Calculated properties

According to DFT (PBEsol), Ga2MoWO8F2 [P-4m2] (+1.6% uniaxial strain along [100], other dimensions held) has an energy relative to the unstrained cell of 2.269 meV/atom and a uniaxial stress, positive in tension of 3.411 GPa.

According to DFT (PBEsol), stannite Cu2ZnSiTe4 (+2.4% (001) biaxial strain, out-of-plane dimension fixed) has an energy relative to the unstrained cell of 10.99 meV/atom and a mean in-plane stress, positive in tension of 2.745 GPa.

According to PET-MAD-S 1.6 (machine-learned potential), SrPt2Zn3 [P6/mmm] (+1.12% [11-20]/[1-100] shear strain) has an energy relative to the unstrained cell of 0.306 meV/atom and a shear stress of 0.451 GPa.

According to rSCAN, Rb2SeBr4 [I4/mmm] (+1% biaxial strain in the (110) plane) has an energy relative to the unstrained cell of 0.351 meV/atom and a mean in-plane stress, positive in tension of 0.179 GPa.

According to PET-OMAD-S (machine-learned potential), silicon carbide (SiC) [P3m1] (+2% [1-100] uniaxial strain, lateral dimensions fixed) has an energy relative to the unstrained cell of 6.074 meV/atom and a uniaxial stress, positive in tension of 9.235 GPa.